Calculated properties

SG4 gives GaAgSr2 (P4/mmm, No. 123) a lowest zone-center optical phonon frequency (negative if imaginary) of 67.65 cm-1. r2SCAN+rVV10 predicts that C15H18ClF2NO (C2, No. 5) has an average QTAIM atomic volume of C of 8.7 Å³, an average QTAIM atomic volume of H of 5.8 Å³, an average QTAIM atomic volume of O of 13.9 Å³, an average QTAIM atomic volume of N of 8.3 Å³, an average QTAIM atomic volume of Cl of 34.4 Å³ and an average QTAIM atomic volume of F of 15.5 Å³. r2SCAN+D3(BJ) predicts that Sc4Se3Te3 (R-3m, No. 166) has a CBM effective mass of 0.59 m_e. r2SCAN+rVV10 gives Cu2Fr3Cl6 (I4/mmm, No. 139) a net magnetic moment μ of 0.00 μB/atom.